Calculated properties

We ran r²SCAN+D3(BJ) on SrTl2O2 in R-3m and found that its volume of the conventional unit cell (hexagonal axes) is 310.0 Å³ and its number of formula units Z is 3.
When Fe3Sb2 in No. 194 is calculated with r²SCAN+rVV10, the volume of the conventional unit cell (Z = 4) is 335.0 Å³ and the volume per atom is 16.75 Å³.
We ran r²SCAN+rVV10 on Ba3SrBr8 in I4/mmm and found that its volume of the conventional unit cell is 873.8 Å³, its number of formula units Z is 2 and its volume per atom is 36.41 Å³.
When Ta4Os in No. 87 is calculated with rev-vdW-DF2, the volume of the conventional unit cell is 170.5 Å³ and the number of atoms in the cell is 10.
We ran r²SCAN+rVV10 on Sc2Ag3Sb3 in No. 44 and found that its volume of the conventional unit cell (16 atoms) is 365.9 Å³.
When Mo3Ru3Ga2 in R3m is calculated with r2SCAN meta-GGA, the volume of the conventional unit cell (hexagonal axes) is 346.1 Å³ and the number of formula units Z is 3.
When cobalt distannide in No. 140 is calculated with MACE-MPA-0 (machine-learned potential), the volume of the conventional unit cell is 222.8 Å³, the number of formula units Z is 4 and the volume per atom is 18.57 Å³.
When T2-MgAl2C2 in P-3m1 is calculated with revPBE, the volume of the conventional unit cell is 59.12 Å³ and the number of formula units Z is 1.
When PdAu4 in C2/m is calculated with EAM (force field), the volume of the conventional unit cell is 165.2 Å³ and the number of formula units Z is 2.
We ran DFT (PBEsol) on WMo in Cmmm and found that its volume of the conventional unit cell is 62.08 Å³ and its number of formula units Z is 2.
When CaNi3B2 in P6/mmm is calculated with r2SCAN meta-GGA, the volume of the conventional unit cell is 65.46 Å³ and the number of atoms in the cell is 6.
We ran DFT (PBEsol) on TiNi2 in Fd-3m and found that its volume of the conventional unit cell is 290.0 Å³, its number of atoms in the cell is 24 and its volume per atom is 12.08 Å³.